compound  space group  case  method  (001)[100] ideal shear strength [GPa]  shear strain at peak stress [%]
Ba2TiTaO6  P4/mmm  plane: (0 0 1), along: 1 0 0  r2SCAN meta-GGA  20.4  22